Computed values

Sr2RhPt3Bi4 in P-4m2
functional: r2SCAN+rVV10
interband part of Im ε(ω) at a photon energy of 0.5 eV: 61
interband part of Im ε(ω) at a photon energy of 0.75 eV: 31
interband part of Im ε(ω) at a photon energy of 1 eV: 26
interband part of Im ε(ω) at a photon energy of 1.25 eV: 20
interband part of Im ε(ω) at a photon energy of 1.5 eV: 17
interband part of Im ε(ω) at a photon energy of 2 eV: 12

Li2NiAl8 in P4/mmm
functional: DFT (r2SCAN)
interband part of Im ε(ω) at a photon energy of 0.5 eV: 107
interband part of Im ε(ω) at a photon energy of 0.75 eV: 58
interband part of Im ε(ω) at a photon energy of 1 eV: 53
interband part of Im ε(ω) at a photon energy of 1.25 eV: 50
interband part of Im ε(ω) at a photon energy of 1.5 eV: 45
interband part of Im ε(ω) at a photon energy of 2 eV: 30

Mg2Rh5ZnSi2 in P4/mbm
functional: DFT (r2SCAN)
interband part of Im ε(ω) at a photon energy of 0.5 eV: 79
interband part of Im ε(ω) at a photon energy of 0.75 eV: 48
interband part of Im ε(ω) at a photon energy of 1 eV: 32
interband part of Im ε(ω) at a photon energy of 1.25 eV: 23
interband part of Im ε(ω) at a photon energy of 1.5 eV: 19
interband part of Im ε(ω) at a photon energy of 2 eV: 17

Sc2Zn15Al2 in R-3m
functional: DFT (r2SCAN)
interband part of Im ε(ω) at a photon energy of 3 eV: 26
interband part of Im ε(ω) at a photon energy of 5 eV: 4.9

TiV3N4 in Pm-3m
functional: DFT (r2SCAN)
interband part of Im ε(ω) at a photon energy of 0.5 eV: 37
interband part of Im ε(ω) at a photon energy of 0.75 eV: 16
interband part of Im ε(ω) at a photon energy of 1 eV: 22
interband part of Im ε(ω) at a photon energy of 1.25 eV: 24
interband part of Im ε(ω) at a photon energy of 1.5 eV: 32
interband part of Im ε(ω) at a photon energy of 2 eV: 21

Cu6Zn5In in Cmmm
functional: DFT (r2SCAN)
interband part of Im ε(ω) at a photon energy of 3 eV: 15
interband part of Im ε(ω) at a photon energy of 5 eV: 5.0

HfZr2Pd4P4 in Pm
functional: DFT (r2SCAN)
interband part of Im ε(ω) at a photon energy of 3 eV: 15
interband part of Im ε(ω) at a photon energy of 5 eV: 8.3

La3Ni7Ge4 in C2/m
functional: DFT (r2SCAN)
interband part of Im ε(ω) at a photon energy of 0.5 eV: 61
interband part of Im ε(ω) at a photon energy of 0.75 eV: 39
interband part of Im ε(ω) at a photon energy of 1 eV: 35
interband part of Im ε(ω) at a photon energy of 1.25 eV: 30
interband part of Im ε(ω) at a photon energy of 1.5 eV: 28
interband part of Im ε(ω) at a photon energy of 2 eV: 20

Sr2PtSbN in P4/mmm
functional: r2SCAN+rVV10
interband part of Im ε(ω) at a photon energy of 3 eV: 9.9
interband part of Im ε(ω) at a photon energy of 5 eV: 5.5

In8Sn in I4/mmm
functional: DFT (r2SCAN)
interband part of Im ε(ω) at a photon energy of 3 eV: 5.0
interband part of Im ε(ω) at a photon energy of 5 eV: 1.0

Zn6InGa2 in P4/mmm
functional: DFT (r2SCAN)
interband part of Im ε(ω) at a photon energy of 3 eV: 11
interband part of Im ε(ω) at a photon energy of 5 eV: 1.8

TiCu5Ga2 in P4/mmm
functional: DFT (r2SCAN)
interband part of Im ε(ω) at a photon energy of 3 eV: 24
interband part of Im ε(ω) at a photon energy of 5 eV: 7.5

La2Pd4Zn3Ga in P-4m2
functional: DFT (r2SCAN)
interband part of Im ε(ω) at a photon energy of 0.5 eV: 96
interband part of Im ε(ω) at a photon energy of 0.75 eV: 55
interband part of Im ε(ω) at a photon energy of 1 eV: 40
interband part of Im ε(ω) at a photon energy of 1.25 eV: 23
interband part of Im ε(ω) at a photon energy of 1.5 eV: 19
interband part of Im ε(ω) at a photon energy of 2 eV: 14

NbV2Co9 in P4/mmm
functional: DFT (r2SCAN)
interband part of Im ε(ω) at a photon energy of 0.5 eV: 43
interband part of Im ε(ω) at a photon energy of 0.75 eV: 39
interband part of Im ε(ω) at a photon energy of 1 eV: 39
interband part of Im ε(ω) at a photon energy of 1.25 eV: 47
interband part of Im ε(ω) at a photon energy of 1.5 eV: 55
interband part of Im ε(ω) at a photon energy of 2 eV: 49

Hf2Pd4Cu3 in C2/m
functional: DFT (r2SCAN)
interband part of Im ε(ω) at a photon energy of 3 eV: 17
interband part of Im ε(ω) at a photon energy of 5 eV: 11

Mg7InSn2 in I4/mmm
functional: DFT (r2SCAN)
interband part of Im ε(ω) at a photon energy of 3 eV: 19
interband part of Im ε(ω) at a photon energy of 5 eV: 2.7

Mg3CuSi2 in Pnma
functional: DFT (r2SCAN)
interband part of Im ε(ω) at a photon energy of 0.5 eV: 61
interband part of Im ε(ω) at a photon energy of 0.75 eV: 41
interband part of Im ε(ω) at a photon energy of 1 eV: 31
interband part of Im ε(ω) at a photon energy of 1.25 eV: 24
interband part of Im ε(ω) at a photon energy of 1.5 eV: 24
interband part of Im ε(ω) at a photon energy of 2 eV: 22

Pd3Pt3B2 in Cmcm
functional: DFT (r2SCAN)
interband part of Im ε(ω) at a photon energy of 0.5 eV: 73
interband part of Im ε(ω) at a photon energy of 0.75 eV: 44
interband part of Im ε(ω) at a photon energy of 1 eV: 34
interband part of Im ε(ω) at a photon energy of 1.25 eV: 28
interband part of Im ε(ω) at a photon energy of 1.5 eV: 23
interband part of Im ε(ω) at a photon energy of 2 eV: 16

HfNi7 in Fm-3m
functional: DFT (r2SCAN)
interband part of Im ε(ω) at a photon energy of 3 eV: 17
interband part of Im ε(ω) at a photon energy of 5 eV: 9.3

Mn2NiSi in F-43m
functional: DFT (r2SCAN)
interband part of Im ε(ω) at a photon energy of 3 eV: 15
interband part of Im ε(ω) at a photon energy of 5 eV: 11

BaIr2GaP in I4mm
functional: DFT (r2SCAN)
interband part of Im ε(ω) at a photon energy of 3 eV: 12
interband part of Im ε(ω) at a photon energy of 5 eV: 7.4

SrPd7Sb2P2 in C2/m
functional: DFT (r2SCAN)
interband part of Im ε(ω) at a photon energy of 3 eV: 8.9
interband part of Im ε(ω) at a photon energy of 5 eV: 6.2

Mn4ZnSiC2 in P-6m2
functional: DFT (r2SCAN)
interband part of Im ε(ω) at a photon energy of 3 eV: 14
interband part of Im ε(ω) at a photon energy of 5 eV: 11

Sc5MgAu6 in Immm
functional: DFT (r2SCAN)
interband part of Im ε(ω) at a photon energy of 0.5 eV: 91
interband part of Im ε(ω) at a photon energy of 0.75 eV: 31
interband part of Im ε(ω) at a photon energy of 1 eV: 16
interband part of Im ε(ω) at a photon energy of 1.25 eV: 10
interband part of Im ε(ω) at a photon energy of 1.5 eV: 7.4
interband part of Im ε(ω) at a photon energy of 2 eV: 6.2